Ce(111)/B-terminated YB2(0001) interface by r2SCAN+rVV10 => W_sep 5.96 J m⁻², interfacial work of adhesion (bounded above by 2γ of the metal) 2.87 J m⁻², wetting angle 0 °, metal–substrate distance 1.97 Å
pyrite-type PdAs2(100)/monoclinic HfTe3(001) stack by r2SCAN+rVV10 => W_sep 0.506 J m⁻², shortest interfacial contact distance 2.74 Å, Φ(film) − Φ(substrate) 0.346 eV
P213 RhSi(110) on P63/mmc Ru(0001) by r2SCAN+rVV10 => W_sep 3.97 J m⁻², shortest interfacial contact distance 2.30 Å, Φ(film) − Φ(substrate) 0.00535 eV
tetragonal MoSi2(001)/cubic RbBr(100) stack by r2SCAN+rVV10 (remark: this method failed a lab check: work of separation) => W_sep 0.30 J m⁻²